1. VMo2WS8 (Pmm2, No. 25): PBE+D3(BJ) volume of the unit cell (12 atoms) 204.1 Å³
2. InSb3SeTe5 (Cm): MACE-MPA-0+D3(BJ) (machine-learned potential) unit cell volume (20 atoms) 617.4 Å³
3. rock-salt AlSb: HSE03 unit cell volume 186.5 Å³, number of atoms in the cell 8
4. Ag3Pt2Y3 (P-62m, No. 189): BEEF-vdW conventional cell volume 181.1 Å³, number of formula units Z 1
5. ScLiTe2 (P3m1, No. 156): PET-OMat-S (machine-learned potential) volume of the unit cell 115.1 Å³, number of formula units Z 1, volume per atom 28.77 Å³
6. Pu4SbP3 (Pm-3m): PET-OMat-S (machine-learned potential) volume of the conventional unit cell (8 atoms) 198.1 Å³
7. MnCoPt3Ni3 (P-4m2): revPBE unit cell volume 107.5 Å³, number of atoms in the cell 8
8. W2TiSi2C5 (R3m, No. 160): PBE conventional cell volume (hexagonal axes, 30 atoms) 358.9 Å³
9. Sn3V2Te10 (C2/m, No. 12): PBEsol conventional cell volume (30 atoms) 845.4 Å³
10. Ni2CuZn (Fm-3m): PET-OMat-S (machine-learned potential) conventional cell volume 185.5 Å³, number of atoms in the cell 16
11. Ag3Cu2NiAl2 (Amm2): PBEsol unit cell volume (Z = 2) 223.7 Å³
12. VCrPbO5 (C2/c, No. 15): r2SCAN+U volume of the conventional unit cell 424.0 Å³, number of atoms in the cell 32
13. Ag3Cd (Pm-3m, No. 221): MS-PBEl cell volume V 71.58 Å³, number of atoms in the cell 4
14. Al3MoC4 (R-3m): HSE03 unit-cell volume (hexagonal axes) 232.7 Å³, number of atoms in the cell 24
15. pyrite-type RuTe2: r²SCAN volume of the conventional unit cell (12 atoms) 267.3 Å³, volume per atom 22.28 Å³
16. In2N (R-3m, No. 166): r2SCAN+SOC cell volume (hexagonal axes) 311.2 Å³, number of formula units Z 6